Computed values

corundum (alumina), interstitial Cu by r2SCAN with HSE06 band edges → E(+3/+2) - E_VBM 1.25 eV, E_CBM - E(+3/+2) 6.84 eV, E(+2/+1) - E_VBM 2.89 eV, E_CBM - E(+2/+1) 5.21 eV
Sr6YAl(BO3)6 (R-3), Co on Y's site by r2SCAN with HSE06 band edges (remark: further charges may be stable) → E(+1/0) - E_VBM 1.37 eV, E_CBM - E(+1/0) 5.45 eV, E(0/−1) - E_VBM 2.46 eV, E_CBM - E(0/−1) 4.36 eV, E(−1/−2) - E_VBM 5.68 eV, E_CBM - E(−1/−2) 1.14 eV
2H-WSe2 (P63/mmc), P on Se's site next to a vacancy of Se by DFT-HSE06 (remark: at or just beyond a band edge in HSE06) → E(+1/0) - E_VBM -0.03 eV, E_CBM - E(+1/0) 1.47 eV
HgBeS2 (I-42d), Li on Be's site by DFT-HSE06 (remark: further charges may be stable) → E(+3/−1) - E_VBM 0.38 eV, E_CBM - E(+3/−1) 2.11 eV
double perovskite Ba2DySbO6, F-for-O substitution by DFT-HSE06 (remark: 4f levels left out) → E(+1/−1) - E_VBM 4.10 eV, E_CBM - E(+1/−1) 1.53 eV
tungsten oxytetrabromide (WOBr4) (I4, #79), S-for-Br substitution by r2SCAN+rVV10 with HSE06 band edges (remark: further charges may be stable) → E(+3/+1) - E_VBM 0.11 eV, E_CBM - E(+3/+1) 1.70 eV
CuNiSbS3 (P212121), Mg on Cu's site by r2SCAN with HSE06 band edges → E(+1/0) - E_VBM 1.41 eV, E_CBM - E(+1/0) 0.01 eV
ZrO2 (P42/nmc), interstitial Co by DFT-HSE06 (remark: further charges may be stable) → E(+3/+2) - E_VBM 2.20 eV, E_CBM - E(+3/+2) 3.53 eV, E(+2/+1) - E_VBM 3.29 eV, E_CBM - E(+2/+1) 2.44 eV, E(+1/0) - E_VBM 5.31 eV
Cu2MgSiTe4 (I-42m, #121), Cu vacancy by r2SCAN+rVV10 with HSE06 band edges → E(0/−1) - E_VBM 0.07 eV, E_CBM - E(0/−1) 1.49 eV
Sr3AlAs3 (Cmce, #64), As self-interstitial by DFT-HSE06 → E(+3/+2) - E_VBM 0.06 eV, E_CBM - E(+3/+2) 1.52 eV, E(+2/+1) - E_VBM 0.11 eV, E_CBM - E(+2/+1) 1.47 eV
KY3F10 (Fm-3m), F vacancy, site 48h at 0 0.17 0.17 by DD-RSH-CAM (remark: further charges may be stable) → E(+1/0) - E_VBM 10.30 eV, E_CBM - E(+1/0) 2.56 eV, E(0/−1) - E_VBM 11.04 eV, E_CBM - E(0/−1) 1.82 eV
r-BS (R-3m), Br on S's site by r2SCAN+rVV10 with HSE06 band edges → E(+1/0) - E_VBM 1.73 eV, E_CBM - E(+1/0) 1.22 eV, E(0/−2) - E_VBM 2.40 eV, E_CBM - E(0/−2) 0.56 eV
BaZnAsF (P4/nmm, #129), F-on-As antisite by DD-RSH-CAM (remark: further charges may be stable) → E(+2/0) - E_VBM 0.74 eV, E_CBM - E(+2/0) 0.71 eV
amorphous Si3N4, Pd on Si's site, mean over sites by DFT-r2SCAN (remark: the same calculation in HSE06 failed its lab check in oxides; a learned potential made the glass) → E(+1/0) - E_VBM -0.07 eV, E(0/−1) - E_VBM 0.59 eV, E(−1/−2) - E_VBM 1.42 eV, E(−2/−3) - E_VBM 2.53 eV, E(0/−2) - E_VBM 1.01 eV, E(−1/−3) - E_VBM 1.97 eV
Ba2CaBi2 (Cmc2_1, #36), interstitial H by DFT-HSE06 → E(+1/−1) - E_VBM 0.47 eV, E_CBM - E(+1/−1) 0.90 eV
bixbyite indium oxide, C–C defect pair (C_O–C_O) by PBE0 (remark: C_O–C_O(+8) is lower with its parts further apart; C_O–C_O(+8) may not be converged; C_O–C_O(+6) may not be converged; a level of C_O–C_O may be missing) → E(+8/+6) - E_VBM 0.73 eV
aluminum nitride (AlN), Zr–Zr defect pair (Zr_Al–Zr_Al) by DFT-HSE06 → E(−1/−2) - E_VBM 5.49 eV, E_CBM - E(−1/−2) 0.10 eV
RbNa2TmF6 (R3, #146), Mg-for-Na substitution, site 3a at 0 0 0.22 by r2SCAN with HSE06 band edges (remark: further charges may be stable; 4f levels left out) → E(+1/0) - E_VBM 7.44 eV, E_CBM - E(+1/0) 1.08 eV
calcium gallate (CaGa2O4) (Pna2_1, #33), O vacancy, site 4a at 0.09 0.13 0.52 by r2SCAN with HSE06 band edges (remark: further charges may be stable) → E(+2/0) - E_VBM 2.95 eV, E_CBM - E(+2/0) 1.92 eV
Al2CS (I-42d, #122), S-on-Al antisite by r2SCAN with HSE06 band edges → E(+3/+2) - E_VBM 0.03 eV, E_CBM - E(+3/+2) 2.50 eV, E(+2/+1) - E_VBM 0.39 eV, E_CBM - E(+2/+1) 2.14 eV, E(+1/0) - E_VBM 1.14 eV, E_CBM - E(+1/0) 1.39 eV
tetragonal rutile tin dioxide, Al–Nb defect pair (Al_Sn–Nb_Sn) by DFT-HSE06 → E(+1/0) - E_VBM 0.38 eV, E_CBM - E(+1/0) 2.46 eV
calcium metagermanate (CaGeO3) (I4_1/a, #88), N-for-O substitution, site 16f at 0.14 0.47 0.56 by r2SCAN with HSE06 band edges (remark: further charges may be stable) → E(0/−1) - E_VBM 2.25 eV, E_CBM - E(0/−1) 2.32 eV
Sr2CoTaO6 (Fm-3m, #225), O vacancy by DD-RSH-CAM (remark: further charges may be stable) → E(+2/+1) - E_VBM 1.90 eV, E_CBM - E(+2/+1) 3.78 eV, E(+1/0) - E_VBM 4.85 eV, E_CBM - E(+1/0) 0.83 eV
ordered BeSnAs1.5P0.5 (C2, #5), C-for-As substitution, site 4c at 0.25 0.74 0.7 by DD-RSH-CAM → E(0/−1) - E_VBM 0.03 eV, E_CBM - E(0/−1) 1.35 eV
monoclinic hafnium oxide, Al–S defect pair (Al_Hf–S_O) by PBE0 (remark: a level of Al_Hf–S_O may be missing) → E(+3/−1) - E_VBM 2.78 eV
platinum(II) sulfide (PtS) (P4_2/m, #84), interstitial H by DFT-HSE06 → E(+1/0) - E_VBM 1.21 eV, E_CBM - E(+1/0) 0.04 eV
amorphous Si33.33O66.67, interstitial H, mean over sites by DFT-r2SCAN (remark: the same calculation in HSE06 failed its lab check; a learned potential made the glass) → E(+1/0) - E_VBM 4.12 eV, E(0/−1) - E_VBM 3.24 eV, E(+1/−1) - E_VBM 3.68 eV
BaWTeO5F2 (P2_1/c, #14), La-for-Ba substitution by DFT-HSE06 (remark: further charges may be stable) → E(+1/0) - E_VBM 3.69 eV, E_CBM - E(+1/0) 0.84 eV
Ba2(BO3)Br (P-3m1, #164), Be-for-B substitution by r2SCAN with HSE06 band edges (remark: further charges may be stable) → E(0/−1) - E_VBM 1.36 eV, E_CBM - E(0/−1) 3.53 eV
YBi(PO4)2 (I-4m2, #119), Sn-for-Bi substitution by r2SCAN with HSE06 band edges (remark: further charges may be stable) → E(+1/−1) - E_VBM 2.75 eV, E_CBM - E(+1/−1) 3.49 eV
Cs2RbGe2Br7 (C2/m, #12), Ge vacancy by r2SCAN+rVV10 with HSE06 band edges (remark: further charges may be stable) → E(−1/−2) - E_VBM 0.38 eV, E_CBM - E(−1/−2) 1.39 eV
amorphous Sc40O60, Mg-for-Sc substitution, mean over sites by DFT-HSE06 (remark: this method failed its lab check; a learned potential made the glass; the carrier often lies away from the defect) → E(0/−1) - E_VBM 0.95 eV, E_CBM - E(0/−1) 4.53 eV